orthorhombic CoFe in No. 67; EAM (force field); volume of the unit cell 90.96 Å³; number of formula units Z 4
trigonal CdTiWO$_{6}$ in No. 149; DFT (PBEsol); cell volume V (Z = 1) 107.7 Å³; volume per atom 11.97 Å³
Y2HfTe5 in C2/m; r2SCAN+rVV10; unit-cell volume (16 atoms) 547.2 Å³
Ca2PdCuAs2 in P-6m2; r2SCAN meta-GGA; conventional cell volume (Z = 1) 124.4 Å³; volume per atom 20.74 Å³
hexagonal Ba$_{4}$Al$_{3}$Si$_{5}$ in No. 187; r2SCAN+rVV10; conventional cell volume 323.5 Å³; number of atoms in the cell 12; volume per atom 26.96 Å³
trigonal VSe$_{2}$ in No. 164; r2SCAN+rVV10 (remark: not the ground state; doubtful); unit cell volume 61.84 Å³; number of atoms in the cell 3
monoclinic Sc$_{6}$In$_{2}$GaS$_{3}$ in No. 12; HSE06 hybrid DFT; cell volume 485.4 Å³; number of formula units Z 2
tetragonal SrTiGe in No. 129; DFT (PBEsol); unit cell volume 159.3 Å³; number of atoms in the cell 6; volume per atom 26.54 Å³
rhombohedral Li$_{2}$SnMoO$_{6}$ in No. 146; r2SCAN+U; conventional cell volume (hexagonal axes, Z = 3) 309.9 Å³
In6GaN7 in R3; DFT (PBEsol); unit-cell volume (hexagonal axes) 623.7 Å³; number of formula units Z 3
rhombohedral SrMgAg$_{4}$Sn$_{2}$ in No. 166; r2SCAN meta-GGA; volume of the unit cell (hexagonal axes) 538.5 Å³; number of atoms in the cell 24
tetragonal Th$_{2}$Ru in No. 140; r2SCAN meta-GGA; cell volume (12 atoms) 305.5 Å³; volume per atom 25.46 Å³
LiTaO3 in Pnna; r2SCAN meta-GGA; conventional cell volume (20 atoms) 221.4 Å³; volume per atom 11.07 Å³
elpasolite Cs$_{2}$NaInBr$_{6}$; WC; cell volume 1366 Å³; number of formula units Z 4
orthorhombic Ti$_{3}$Zn$_{2}$Al in No. 65; r2SCAN meta-GGA; cell volume V (Z = 2) 185.6 Å³; volume per atom 15.46 Å³
monoclinic Li$_{3}$Cu$_{2}$O$_{4}$ in No. 12; r2SCAN meta-GGA; unit cell volume 174.1 Å³; number of formula units Z 2
K2NpSnSe4 in P2/m; r2SCAN+rVV10; unit cell volume (8 atoms) 237.8 Å³
monoclinic MgZrSiO$_{5}$ in No. 9; DFT (PBEsol); cell volume V (32 atoms) 392.5 Å³; volume per atom 12.26 Å³
monoclinic AgCd$_{2}$SbSe$_{4}$ in No. 8; r2SCAN meta-GGA; unit cell volume 456.2 Å³; number of atoms in the cell 16
Hf2SSeTe2 in Pm; r2SCAN+D3(BJ); unit cell volume 164.1 Å³; number of formula units Z 1; volume per atom 27.35 Å³
α-cristobalite SiO$_{2}$; r2SCAN meta-GGA (remark: doubtful); unit cell volume (12 atoms) 172.6 Å³
trigonal TiVCP in No. 164; r2SCAN meta-GGA; unit cell volume (Z = 2) 94.00 Å³; volume per atom 11.75 Å³
triclinic SnGe$_{5}$Si$_{10}$ in No. 1; DFT (PBEsol); cell volume V (16 atoms) 345.3 Å³; volume per atom 21.58 Å³
YbAgGe in P-62m; HSE06 hybrid DFT; unit cell volume 194.4 Å³; number of atoms in the cell 9
tetragonal Hf$_{5}$BN$_{4}$ in No. 87; r2SCAN meta-GGA; volume of the unit cell (Z = 2) 240.7 Å³
tetragonal ZnPdO$_{2}$ in No. 131; HSE06 hybrid DFT; cell volume 97.76 Å³; number of formula units Z 2; volume per atom 12.22 Å³
RbGaTe2 in P63/mmc; r2SCAN meta-GGA; unit-cell volume 262.0 Å³; number of formula units Z 2
monoclinic YCo in No. 11; SevenNet-l3i5 (machine-learned potential); unit cell volume 80.69 Å³; number of atoms in the cell 4; volume per atom 20.17 Å³
rhombohedral Ba$_{2}$NH in No. 160; PET-MAD-S 1.6+D3(BJ) (machine-learned potential); unit cell volume (hexagonal axes) 276.3 Å³; number of atoms in the cell 12; volume per atom 23.02 Å³
zinc-blende BP in F-43m; DFT (PBEsol); conventional cell volume (Z = 4) 92.59 Å³
monoclinic Ni$_{3}$PdGe$_{4}$ in No. 9; r2SCAN meta-GGA; volume of the unit cell 449.7 Å³; number of atoms in the cell 32
Ag3SbTe4 in C2/m; PET-MAD-S 1.6 (machine-learned potential); unit cell volume 434.8 Å³; number of atoms in the cell 16